First-principles data

Within r2SCAN+D4, ordered Hg0.75Zn0.25Br (C2/m) is found to have a formation energy from the elements of -0.60 eV atom⁻¹. Within r2SCAN, PbGeF6 (R-3) is found to have a formation energy from the elements of -2.69 eV atom⁻¹.